Ca8PbZn7O16 [Cm]
functional: r2SCANh
unit cell volume (64 atoms): 796.2 Å³

InAlP2 [Pmc21]
functional: r2SCAN
cell volume: 183.4 Å³
number of formula units Z: 2